First-principles data

compound & space group & case & theory & result \\
\hline
hexagonal Ir1 Mg4 Pd1 Si2(10$\bar{1}$0) surface & P$\bar{6}$m2 & terminated by half a layer of Si, with Mg$_{2}$Ir beneath and, on the other side, terminated by half a layer of Si, with Mg$_{2}$Pd beneath & r²SCAN & mean surface energy γ 1.38 J m-2; directionally averaged mean tensile surface stress f 1.9 N/m \\
cubic Mg6 O8 Si1(100) surface & Fm$\bar{3}$m & O-terminated, with Mg$_{4}$O$_{2}$ beneath and, on the other side, Mg$_{2}$SiO$_{4}$-terminated, with O beneath & r²SCAN & mean surface energy γ 1.04 J m-2; energy of occupied surface states above the valence band maximum 0.41 eV; empty surface state depth below E$_{C}$ 1.15 eV; directionally averaged mean tensile surface stress f 2.7 N/m \\
La2Y3Si4 & P21/c & (001) surface, ending in Y over La and, on the other side, ending in La over 2 Si & r²SCAN & mean surface energy γ 1.05 J m-2; directionally averaged mean tensile surface stress f 0.5 N/m \\
MnRuAs & P-62m & (11-21) surface, ending in RuAs over Mn and, on the other side, ending in 2 As over 2 Mn & r²SCAN & mean surface energy γ 1.27 J m-2; directionally averaged mean tensile surface stress f 2.2 N/m \\
Ti4Zn3Ga & Pmmm & (100) surface, ending in 4 Ti over Zn3Ga and, on the other side, ending in Zn3Ga over 4 Ti & r²SCAN & mean surface energy γ 2.08 J m-2; directionally averaged mean tensile surface stress f 0.6 N/m \\
monoclinic Ir2 La6 Se1 Te3(20$\bar{1}$) surface & C2/m & Te-terminated, with Te and 3 La beneath and, on the other side, Te-terminated, with 3 La beneath & r2SCAN+rVV10 & mean surface energy γ 1.07 J m-2; directionally averaged mean tensile surface stress f 0.0 N/m \\
orthorhombic C1 W2(001) surface & Pbcn & W-terminated, with W beneath and, on the other side, C-terminated, with W beneath & r²SCAN & mean surface energy γ 3.37 J m-2; directionally averaged mean tensile surface stress f 3.2 N/m \\
trigonal In3 N2 Y9(10$\bar{1}$1) surface & P$\bar{3}$m1 & Y$_{3}$In$_{3}$-terminated, with Y$_{6}$N$_{2}$ beneath and, on the other side, Y$_{6}$N$_{2}$-terminated, with Y$_{3}$In$_{3}$ beneath & r²SCAN & mean surface energy γ 1.07 J m-2; directionally averaged mean tensile surface stress f 1.6 N/m \\
trigonal Ba1 O6 Pt1 Ta1(10$\bar{1}$1) surface & P312 & terminated by 2 O, with Pt beneath and, on the other side, terminated by 2 O, with Ta beneath & r²SCAN & mean surface energy γ 0.76 J m-2; directionally averaged mean tensile surface stress f 0.1 N/m \\
tetragonal Pb3 Sn1 Te4(111) surface & P4/mmm & PbTe-terminated, with PbTe and SnTe beneath and, on the other side, PbTe-terminated, with SnTe beneath & r2SCAN+rVV10 & mean surface energy γ 0.38 J m-2; directionally averaged mean tensile surface stress f 0.0 N/m \\
orthorhombic Fe11 Si1(010) surface & Cmmm & Fe$_{3}$Si-terminated, with 4 Fe beneath and, on the other side, terminated by 4 Fe, with 4 Fe beneath & r²SCAN & mean surface energy γ 2.37 J m-2; directionally averaged mean tensile surface stress f 1.6 N/m \\
trigonal Cd1 S1 Se1 Zn1(10$\bar{1}$2) surface & P3m1 & terminated by half a layer of S, with Cd beneath and, on the other side, terminated by half a layer of S, with Zn beneath & r²SCAN & mean surface energy γ 0.71 J m-2; energy of occupied surface states above the valence band maximum 0.83 eV; directionally averaged mean tensile surface stress f 0.2 N/m \\
hexagonal AgNiO$_{2}$(10$\bar{1}$1) surface & P6$_{3}$/mmc & terminated by Ag (out of AgO), with O (out of AgO) and Ni beneath and, on the other side, O-terminated, with Ag (out of AgO), Ni, O (out of AgO) and O beneath & r²SCAN & mean surface energy γ 1.00 J m-2; directionally averaged mean tensile surface stress f 2.4 N/m \\
cubic C4 Hf1 Zr3(210) surface & Pm$\bar{3}$m & Zr$_{2}$C$_{2}$-terminated, with HfZrC$_{2}$ beneath and, on the other side, HfZrC$_{2}$-terminated, with Zr$_{2}$C$_{2}$ beneath & r²SCAN & mean surface energy γ 2.64 J m-2; directionally averaged mean tensile surface stress f 1.1 N/m \\
rhombohedral Ca1 F6 Mo1(0001) surface & R$\bar{3}$ & terminated by 3 F, with Mo beneath and, on the other side, Ca-terminated, with 3 F beneath & r2SCAN+U & mean surface energy γ 0.55 J m-2; energy of occupied surface states above the valence band maximum 0.44 eV; directionally averaged mean tensile surface stress f -0.9 N/m \\
Mg2CdZnSe4 & I-42m & (110) surface, ending in Se over 2 Mg and, on the other side, ending in CdZnSe2 over Se & r2SCAN+rVV10 & mean surface energy γ 0.57 J m-2; directionally averaged mean tensile surface stress f 0.2 N/m \\
orthorhombic Mg4 S1 Te3(100) surface & Pmn2$_{1}$ & Mg$_{2}$TeS-terminated, with Mg beneath and, on the other side, Mg-terminated, with 2 Te beneath & r2SCAN+rVV10 & mean surface energy γ 0.49 J m-2; directionally averaged mean tensile surface stress f 0.2 N/m \\
orthorhombic Hf1 N3 Zr5(110) surface & Cmmm & Zr-terminated, with Zr, N, Zr and Zr beneath and, on the other side, N-terminated, with Zr, Zr, N, Zr and Hf beneath & r²SCAN & mean surface energy γ 2.03 J m-2; directionally averaged mean tensile surface stress f 2.6 N/m \\
D03 FeCo$_{3}$(100) surface & - & FeCo-terminated, with 2 Co beneath and, on the other side, terminated by 2 Co, with FeCo beneath & r²SCAN & mean surface energy γ 2.68 J m-2; directionally averaged mean tensile surface stress f 3.0 N/m \\
orthorhombic Mg1 Ti3 Zn4(011) surface & Pmmm & terminated by half a layer of MgZn, with TiZn beneath & r²SCAN & mean surface energy γ 1.73 J m-2; directionally averaged mean tensile surface stress f 2.1 N/m \\
Ruddlesden-Popper Ca$_{3}$Ru$_{2}$O$_{7}$(001) surface & - & terminated by 2 O, with Ca beneath and, on the other side, terminated by 2 O, with 2 Ca beneath & r²SCAN & mean surface energy γ 1.30 J m-2; directionally averaged mean tensile surface stress f -0.3 N/m \\
antiperovskite MgCo3C & Pm-3m & (110) surface, ending in 2 Co over MgCoC and, on the other side, ending in MgCoC over 2 Co & r²SCAN & mean surface energy γ 2.32 J m-2; directionally averaged mean tensile surface stress f 1.5 N/m \\
tetragonal Ge1 Si1 Ti2 Zr2(001) surface & P4mm & Zr-terminated, with Ge beneath and, on the other side, Zr-terminated, with Si beneath & r²SCAN & mean surface energy γ 1.85 J m-2; directionally averaged mean tensile surface stress f -1.0 N/m \\
PdU2S4 & Fdd2 & (111) surface, ending in half a plane of U over S and, on the other side, ending in half a plane of U over PdS & r²SCAN & mean surface energy γ 0.76 J m-2; directionally averaged mean tensile surface stress f 0.2 N/m \\
hexagonal In1 Sc1 Zr1(0001) surface & P6$_{3}$/mmc & ScIn-terminated, with Zr beneath and, on the other side, Zr-terminated, with ScIn beneath & r²SCAN & mean surface energy γ 1.57 J m-2; directionally averaged mean tensile surface stress f 0.5 N/m \\
monoclinic Si4 U2 W3(001) surface & P2$_{1}$/c & W-terminated, with U beneath and, on the other side, U-terminated, with 2 Si beneath & r²SCAN & mean surface energy γ 2.12 J m-2; directionally averaged mean tensile surface stress f 2.5 N/m \\
15R-ZnS & R3m & (01-12) surface, ending in half a plane of Zn over S, Zn, S and Zn and, on the other side, ending in half a plane of Zn over S, Zn and S & r²SCAN & mean surface energy γ 0.68 J m-2; energy of occupied surface states above the valence band maximum 1.08 eV; directionally averaged mean tensile surface stress f 0.0 N/m \\
GdAl2 & Fd-3m & (111) surface, ending in half a plane of Gd over Al and, on the other side, ending in half a plane of Gd over 3 Al & r²SCAN & mean surface energy γ 1.41 J m-2; directionally averaged mean tensile surface stress f 1.3 N/m \\
rhombohedral Al4 Cd1 S1 Sb4(01$\bar{1}$20) surface & R3m & Al$_{4}$Sb$_{4}$-terminated, with CdS beneath and, on the other side, CdS-terminated, with Al$_{4}$Sb$_{4}$ beneath & r2SCAN+rVV10 & mean surface energy γ 0.73 J m-2; directionally averaged mean tensile surface stress f 0.6 N/m \\
Nb4CoSi & P4/mcc & (100) surface, ending in Si over Nb and, on the other side, ending in Nb over Nb and Co & r²SCAN & mean surface energy γ 2.82 J m-2; directionally averaged mean tensile surface stress f 2.9 N/m \\
Pt4Si & P4/nmm & (001) surface, ending in 2 Pt over Si and, on the other side, ending in 2 Pt over 2 Pt and Si & r²SCAN & mean surface energy γ 1.92 J m-2; directionally averaged mean tensile surface stress f 3.6 N/m \\
tetragonal Ag2 Ge1 Mg1 Te4(110) surface & I$\bar{4}$2m & Te-terminated, with 2 Ag beneath and, on the other side, MgGeTe$_{2}$-terminated, with Te beneath & r2SCAN+rVV10 & mean surface energy γ 0.48 J m-2; directionally averaged mean tensile surface stress f 0.8 N/m \\